{"formula": "monoclinic HfCl2Br2", "sg": "P2/c", "xc": "rVV10", "cell volume V (Z = 2) [Å³]": 298.5, "volume per atom [Å³]": 29.85}
{"formula": "hexagonal Mn5Ni", "sg": "P-62m", "xc": "PET-OMat-S (machine-learned potential)", "cell volume V [Å³]": 64.25, "number of atoms in the cell": 6}
{"formula": "tetragonal Hf2ZrTiO8", "sg": "P-42m", "xc": "PBEsol", "cell volume V [Å³]": 127.1, "number of atoms in the cell": 12}
{"formula": "Hf2Nb5VS12", "sg": "P1", "xc": "HSE06", "cell volume V [Å³]": 417.8, "number of formula units Z": 1}
{"formula": "GeBiSbS4", "sg": "I-4m2", "xc": "LDA", "cell volume V [Å³]": 320.2, "number of formula units Z": 2}
{"formula": "tetragonal PdCo8", "sg": "I4/mmm", "xc": "PET-OMat-S (machine-learned potential)", "cell volume V [Å³]": 205.6, "number of atoms in the cell": 18}
{"formula": "PbSe", "sg": "I4/mmm", "xc": "r2SCAN+rVV10", "cell volume V [Å³]": 115.8, "number of formula units Z": 2}
{"formula": "C40 TiSi2", "sg": "P6222", "xc": "HSE06", "cell volume V [Å³]": 125.0, "number of atoms in the cell": 9}
{"formula": "monoclinic AuTeI", "sg": "P2_1/c", "xc": "RPBE", "remark": "it relaxed far from the starting structure", "cell volume V (Z = 4) [Å³]": 559.1}
{"formula": "Lu7Pt16Cu7BeAl", "sg": "Imm2", "xc": "r2SCAN", "cell volume V (Z = 2) [Å³]": 1007, "volume per atom [Å³]": 15.74}
{"formula": "Hg4ZnSe2Te3", "sg": "R3m", "xc": "PET-OMat-S+D3(BJ) (machine-learned potential)", "cell volume V (hexagonal axes, 30 atoms) [Å³]": 944.0}
{"formula": "orthorhombic PTaO4", "sg": "Cmmm", "xc": "LDA", "cell volume V (12 atoms) [Å³]": 111.1}
{"formula": "paraelectric BaAl2O4", "xc": "MACE-MPA-0 (machine-learned potential)", "cell volume V (Z = 2) [Å³]": 216.7}
{"formula": "tetragonal Tl3InS4", "sg": "I422", "xc": "optB86b-vdW", "cell volume V [Å³]": 410.9, "number of atoms in the cell": 16, "volume per atom [Å³]": 25.68}
{"formula": "alpha-GeSe", "sg": "Pnma", "xc": "rev-vdW-DF2", "cell volume V (Z = 4) [Å³]": 188.6, "volume per atom [Å³]": 23.57}
{"formula": "SiC", "sg": "P42/mnm", "xc": "PBEsol", "cell volume V [Å³]": 86.22, "number of atoms in the cell": 8}
{"formula": "HgVO3", "sg": "P-1", "xc": "r2SCAN+rVV10", "cell volume V [Å³]": 137.1, "number of formula units Z": 2}
{"formula": "hexagonal NbPdAl", "sg": "P6_3/mmc", "xc": "PBEsol", "cell volume V (Z = 2) [Å³]": 92.81}
{"formula": "rock salt BaS", "sg": "Fm-3m", "xc": "PBEsol", "cell volume V (Z = 4) [Å³]": 253.8}
{"formula": "tetragonal Ta5Te2", "sg": "I4/mmm", "xc": "LDA", "cell volume V (14 atoms) [Å³]": 281.6, "volume per atom [Å³]": 20.12}
{"formula": "monoclinic YVO3", "sg": "C2/c", "xc": "r2SCAN+U", "cell volume V (40 atoms) [Å³]": 457.2, "volume per atom [Å³]": 11.43}
{"formula": "tetragonal NaLi2MoO4", "sg": "P-42_1m", "xc": "PBEsol", "cell volume V [Å³]": 146.0, "number of formula units Z": 2, "volume per atom [Å³]": 9.124}
{"formula": "monoclinic In3Al2PSb4", "sg": "Cm", "xc": "r2SCAN", "cell volume V [Å³]": 610.1, "number of formula units Z": 2}
{"formula": "B4PAsSb2", "sg": "I-42m", "xc": "LDA", "cell volume V [Å³]": 237.5, "number of atoms in the cell": 16, "volume per atom [Å³]": 14.84}